Simulation summary

Y2MoO6 (C2/c)
functional: Meep, on r2SCAN+U with the gap of HSE06
wire-grid extinction ratio at 193 nm: 20.7 dB
wire-grid transmittance at 193 nm: 37 %

Mn2VO5 (C2/c, No. 15), gap: HSE06, wavelength: 193, period: 100, width: 30, height: 300
functional: Meep, on r2SCAN with the gap of HSE06
remark: a lower bound
wire-grid extinction ratio at 193 nm: 59.7 dB

PdCu4 (P42/m)
functional: Meep, on r2SCAN
wire-grid extinction ratio at 193 nm: 11.2 dB
wire-grid transmittance at 193 nm: 24 %